C1 Cr1 Ga1 Mo1 (space group P6_3mc) by r2SCAN meta-GGA => avg. Bader charge (Mo) 0.83 e, avg. Bader charge (Cr) 1.05 e, avg. Bader charge (Ga) -0.34 e, avg. Bader charge (C) -1.53 e
Cu1 Mn1 Nb1 S4 (space group Imma) by r2SCAN meta-GGA => volume 18.4 A^3/atom